Calculations on Ag₂MgP₂S₆ (space group C2/c) with DFT-r2SCAN yield a d_NN(P–S) of 2.04 Å, a d_NN(Ag–S) of 2.48 Å and a d_NN(Mg–S) of 2.60 Å.

With r²SCAN+rVV10, we obtain for the potassium thallium neptunium selenide K₄TlNp₃Se₈ (space group R3̄m) a d_NN(Np–Se) of 2.89 Å, a d_NN(Tl–Se) of 3.05 Å and a d_NN(K–Se) of 3.22 Å.

Calculations on Rb₂Sb₄S₇ (space group P1̄) with r²SCAN+rVV10 yield a d_NN(Sb–S) of 2.43 Å and a d_NN(Rb–S) of 3.21 Å.

Calculations on the calcium titanium oxide Ca₄Ti₄O₁₁ (space group Pm) with r²SCAN+U yield a d_NN(Ti–O) of 1.88 Å and a d_NN(Ca–O) of 2.31 Å.

Calculations on Y3ScAl8 (space group P3m1) with DFT-r2SCAN yield a minimum Al–Al interatomic distance of 2.68 Å, a d_NN(Sc–Al) of 3.18 Å and a d_NN(Y–Al) of 3.20 Å.

Calculations on Sm₂Te₄O₁₁ (space group C2/c) with DFT-r2SCAN yield a d_NN(Te–O) of 1.84 Å and a d_NN(Sm–O) of 2.33 Å.

Calculations on Ca3NiAl3Sn2 (space group P-62m) with DFT-r2SCAN yield a d_NN(Ni–Al) of 2.72 Å, a d_NN(Ca–Ni) of 2.90 Å and a d_NN(Al–Sn) of 2.91 Å.

With DFT-r2SCAN, we obtain for Mg2PdPt6 (space group P42/mnm) a d_NN(Mg–Pd) of 2.73 Å and a minimum Pt–Pt interatomic distance of 2.73 Å.